Simulation summary

At the r2SCAN+rVV10 level, Sr4CaSb4 (Cmce) shows a volume of the unit cell (Z = 4) of 1230 Å³.

At the GGA-PBEsol level, Mg2Cd3Se4Te (Imm2) shows a volume of the unit cell of 572.5 Å³ and a number of formula units Z of 2.

At the r²SCAN level, Na2MgC2O6 (R-3m) shows a volume of the unit cell (hexagonal axes, Z = 3) of 346.3 Å³.

At the r²SCAN level, ScCoC (C2/m) shows a volume of the unit cell (12 atoms) of 144.8 Å³.

According to PET-OMat-S (machine-learned potential), MnAl2 (P6/mmm) (remark: not the ground state) has a volume of the unit cell of 41.91 Å³ and a number of formula units Z of 1.

At the r²SCAN level, Hf3NbAl12 (Im-3m) shows a volume of the unit cell (32 atoms) of 526.0 Å³.

According to r²SCAN, Zr2N (P42/mnm) has a volume of the unit cell (Z = 2) of 96.72 Å³ and a volume per atom of 16.12 Å³.

At the GGA-PBEsol level, LiSrCuCl5F (P1) shows a volume of the unit cell of 186.8 Å³ and a number of atoms in the cell of 9.

According to r²SCAN, LuCu2Al (R-3m) has a volume of the unit cell (hexagonal axes) of 569.9 Å³, a number of atoms in the cell of 36 and a volume per atom of 15.83 Å³.

At the r²SCAN level, LaNiSn2 (Cmcm) shows a volume of the unit cell of 377.0 Å³ and a number of formula units Z of 4.

According to SevenNet-0 (machine-learned potential), Lu2TaNbO8 (P2) (remark: doubtful: it relaxed to a cell whose proportions differ from the given one's by over 8%) has a volume of the unit cell (12 atoms) of 151.6 Å³.

At the GGA-PBEsol level, CoNi3Si8 (P4/mmm) shows a volume of the unit cell (Z = 1) of 153.7 Å³.

According to rev-vdW-DF2, 1T-PtTe2 has a volume of the unit cell of 75.27 Å³, a number of formula units Z of 1 and a volume per atom of 25.09 Å³.

According to r2SCAN+rVV10, Ca5MgTe6 (C2/m) has a volume of the unit cell of 743.5 Å³ and a number of formula units Z of 2.

At the r²SCAN level, KTlCl2 (R3m) shows a volume of the unit cell (hexagonal axes) of 385.1 Å³ and a number of atoms in the cell of 12.

At the GGA-PBE level, YNbO4 (P21) shows a volume of the unit cell of 148.3 Å³, a number of atoms in the cell of 12 and a volume per atom of 12.36 Å³.

According to vdW-DF3-opt2, Sr2Ca2Ru4SiGe3 (I4mm) has a volume of the unit cell of 512.0 Å³, a number of formula units Z of 2 and a volume per atom of 21.33 Å³.

At the r2SCAN+rVV10 level, Ba3Sn2Sb2 (C2/m) shows a volume of the unit cell (14 atoms) of 528.2 Å³.

According to r²SCAN, NaSbTeO6 (P-31c) has a volume of the unit cell of 241.7 Å³ and a number of formula units Z of 2.

At the r²SCAN level, BaCuGe3 (I4mm) shows a volume of the unit cell of 212.0 Å³, a number of formula units Z of 2 and a volume per atom of 21.20 Å³.

At the MACE-MPA-0 (machine-learned potential) level, Ga4C (R-3m) shows a volume of the unit cell (hexagonal axes, Z = 3) of 243.1 Å³ and a volume per atom of 16.21 Å³.

According to PBEsol, at 300 K with vibrations, on the crystal relaxed again in that, CsCl-type RuAl has a volume of the unit cell of 26.60 Å³, a number of atoms in the cell of 2 and a volume per atom of 13.30 Å³.

According to BEEF-vdW, BaSrLa2Au8 (Immm) has a volume of the unit cell (24 atoms) of 648.9 Å³.

At the GGA-PBEsol level, TiRhNi4 (F-43m) shows a volume of the unit cell (24 atoms) of 279.5 Å³.